formula	method	remark	electron barrier [eV]	hole barrier [eV]
Li3Sb(110) with a ThIr5(0001) overlayer, coincidence cell 2	r2SCAN+rVV10 with HSE06 band edges	this method failed a lab check: a barrier's change between two metals on one substrate	0.543	0.485
Pd3Sn on β-Ga2O3(100)	r2SCAN with HSE06 band edges	this method failed its lab check	0.50	3.69